| formula | space group | functional | plasma frequency [eV] | rms Fermi velocity [×10⁵ m/s] | resistivity times mean free path [×10⁻¹⁶ Ω m²] | lowest plasma frequency [eV] | highest plasma frequency [eV] | resistivity times mean free path along best axis [×10⁻¹⁶ Ω m²] |
|---|---|---|---|---|---|---|---|---|
| Ir2RhV | Ama2, no. 40 | DFT (r2SCAN) | 4.80 | 5.50 | 12.2 | 4.64 | 5.07 | 10.5 |
| Ni8ZnZr3 | R3m, no. 160 | DFT (r2SCAN) | 1.96 | 1.77 | 26.0 | 1.71 | 2.08 | 24.1 |